Computed values

Calculations on the BeS5Zn4(1110) surface (I-4m2) (terminated by BeS5Zn4 over BeS5Zn4) with r2SCAN yield a surface energy of 0.54 J/m².
With r2SCAN+rVV10, we obtain for the (103) face of dihafnium silicide (Hf2Si) (I4/mcm) a surface energy of 2.75 J/m².
With r2SCAN, we obtain for the Fe2Mn3(11-23) surface (R-3m) a surface energy of 1.82 J/m².
With PBEsol, we obtain for the CaNbO3(111) surface (Pnma) a surface energy of 1.44 J/m².
Calculations on the NbO4Sr2(101) surface (I4/mmm) with PBEsol yield a surface energy of 0.86 J/m².
With r2SCAN, we obtain for the AlCa2Pd3(0001) surface (R-3m) (terminated by half a layer of Al over Ca) a surface energy of 1.19 J/m².
With r2SCAN+U+rVV10, we obtain for the ClCu5O4(101) surface (P2_1/m) a surface energy of 0.93 J/m².
Calculations on the (100) surface of RePt8 (I4/mmm) with r2SCAN yield a surface energy of 1.97 J/m².